Calculated properties

Q: What does r2SCAN+U+rVV10 give for Fe(CO<sub>3</sub>)<sub>2</sub> (space group P-3, trigonal)?
A: The energy above the convex hull is 100 meV/atom, the density of states at the Fermi energy is 0.19 per eV per atom, the bare Sommerfeld coefficient is 4.05 mJ/(mol K²) and the volumetric mass density is 3.17 g cm⁻³.

Q: What does r2SCAN, harmonic give for ordered MgSe<sub>0.5</sub>S<sub>0.5</sub> (space group R-3m, rhombohedral)?
A: The first phonon band gap edge ratio from r2SCAN (upper/lower, 1 when there is no gap) is 1, the r2SCAN zero-point vibrational energy is 36.2 meV/atom and the vib. entropy (298 K, r2SCAN) is 58.0 J/(mol K).

Task: estimate the r2SCAN result for Cu4CrS4 (space group I-42m).
Answer: energy above the convex hull 73 meV/atom, cohesive energy 3.85 eV/atom, density of states at the Fermi energy 0.24 per eV per atom, bare Sommerfeld coefficient 5.13 mJ/(mol K²) and volumetric mass density 4.76 g cm⁻³

Task: estimate the r2SCAN+rVV10 result for Ag<sub>2</sub>HgSiTe<sub>2</sub>Se<sub>2</sub> (space group C2, monoclinic).
Answer: phonon contribution to the entropy (T = 50 K) 91.2 J/(mol K), phonon contribution to the entropy (T = 100 K) 176.8 J/(mol K), phonon contribution to the entropy (T = 200 K) 292.0 J/(mol K), phonon contribution to the entropy (T = 298 K) 366.4 J/(mol K), phonon contribution to the entropy (T = 600 K) 501.6 J/(mol K) and phonon contribution to the entropy (T = 1000 K) 603.2 J/(mol K)